Simulation summary

DFT (r2SCAN) predicts that AgCr5S8 (#11) has a C44 of 10.2 GPa, a C55 of 9.1 GPa, a C66 of 50.7 GPa, a C15 of 4.1 GPa, a C25 of 1.6 GPa and a C35 of 8.3 GPa.
DFT (r2SCAN) gives the (010) surface of Ag2S (Cmcm) a specific surface energy of 0.27 J/m2.
r²SCAN with HSE06 band edges gives a Ga monovacancy in Ga3Al2P3S3 (#25) (site 1a at 0 0 0) a (-2/-3) triple acceptor level above the valence band of 1.55 eV and a (-2/-3) triple acceptor level below the conduction band of 1.12 eV.
DFT (r2SCAN) predicts that ScAu2In2 (Pmmn) has a CIELAB lightness of 82, a CIELAB a* of 1, a yellowness (b*) of 5 and a C*ab of 5.
r²SCAN with HSE06 band edges predicts that an O monovacancy in ordered Cd0.5Zn0.5O (#33) (site 4a at 0.06 0.61 0.36, in the growth that favours it most) (remark: further charges may be stable) has a charge-state +2 formation energy (EF at the VB maximum) of -1.83 eV, a charge-state +1 formation energy (EF at the VB maximum) of -0.54 eV and a charge-state 0 formation energy (EF at the VB maximum) of 0.61 eV.
HSE06 + SOC predicts that ordered In0.75Al0.25N (#8) has an intrinsic σ/τ along the most conductive axis at 900 K of 0.0011 ×10¹⁸ per Ω m s, a relaxation-time-normalized conductivity at 900 K (undoped, second-highest principal value) of 0.0010 ×10¹⁸ per Ω m s and an undoped conductivity-to-relaxation-time ratio in the third most conductive principal direction at 900 K of 0.00098 ×10¹⁸ per Ω m s.
DFT (r2SCAN) gives a (010)-oriented surface of yttrium orthotantalate (#14) (top layer O, then O and YTa) a Δz of surface O (positive away from the slab center) of -0.11 Å.
DFT (r2SCAN) predicts that amorphous Al14B11N20Ni55 (remark: a learned potential made the glass; this method failed its lab check) has a total thermal conductivity k (600 K) of 7.53 W m-1 K-1.